DFT results

orthorhombic B₅O₃N₃ (Pmmn, no. 59) by r2SCAN meta-GGA -> incompressibility 94 GPa
orthorhombic Tl₂CrO₄ (Pnma, no. 62) by r2SCAN meta-GGA -> n(O 2p) per atom summed over filled states 4.7, occupied O 2p band center relative to the valence band maximum -2.40 eV
AgAlTeSe (I212121) by HSE06 hybrid DFT -> V/N 27.7 Å³/atom
Sb2OTe2 (C2/m) by r2SCAN+rVV10 shifted to the HSE06 gap -> refractive index n_a at 589 nm 4.21, index of refraction at 589 nm for light polarized perpendicular to the ab-plane 4.92, index of refraction for b-polarized light (589 nm) 5.90
monoclinic C₁₃H₁₆BNO₂ (C2/c, no. 15) by r2SCAN+rVV10 -> n(O 2p) per atom summed over filled states 4.7, occupied O 2p band center relative to the valence band maximum -3.29 eV, n(N 2p) per atom summed over filled states 3.3, occupied N 2p band center relative to the valence band maximum -4.41 eV
tetragonal CoAuAl₂ (P4/mmm, no. 123) by r2SCAN meta-GGA -> Co–Al nearest-neighbor distance 2.51 angstrom, Au–Al nearest-neighbor distance 2.72 angstrom
orthorhombic Nb₃SiB (Cmcm, no. 63) by r2SCAN meta-GGA -> shear modulus 116 GPa, Young's modulus E 293 GPa, Poisson's ratio ν 0.27, mass density 7.08 g cm⁻³, bulk modulus under hydrostatic loading 207 GPa, elastic anisotropy index Aᵁ 0.65
chalcopyrite CdSnP2 (I-42d), (101) surface by r2SCAN+rVV10 -> surface energy σ 0.82 J/m2
rhombohedral NaZnBi₆ (R3m, no. 160) by r2SCAN meta-GGA -> mass density 8.39 g cm⁻³, formation energy ΔE_cp relative to the most competing phases 25 meV atom⁻¹, cohesive energy 2.11 eV/atom, electronic DOS g(E_F) 0.10 per eV per atom
tetragonal K₂ScH₅ (P4/mmm, no. 123) by DFT-LDA -> lowest zone-center optical phonon frequency (negative if imaginary) -286.2 cm^-1
triclinic Y₃CuO₆ (P1̄, no. 2) by r2SCAN meta-GGA -> r2SCAN E_g w/o SOC 1.13 eV
orthorhombic LaAuGa (011) surface (Imm2, no. 44), top layer Au, then La by r2SCAN meta-GGA -> work function φ 2.83 eV